Y2Ge2O7 (P43212) by r2SCAN, harmonic, at constant volume -> isochoric heat capacity at 298 K from r2SCAN harmonic lattice dynamics 205 J/(mol K)
SrIr2P2 (P3221) by r2SCAN, harmonic, at constant volume -> isochoric heat capacity at 298 K from r2SCAN harmonic lattice dynamics 110.5 J/(mol K)
ScNb3O9 (C2/c, No. 15) by r2SCAN, harmonic, at constant volume -> isochoric heat capacity at 298 K from r2SCAN harmonic lattice dynamics 243 J/(mol K)
Ga2TeSe2 (I41md, No. 109) by r2SCAN+rVV10, harmonic, at constant volume -> isochoric heat capacity at 298 K from r2SCAN harmonic lattice dynamics 118.0 J/(mol K)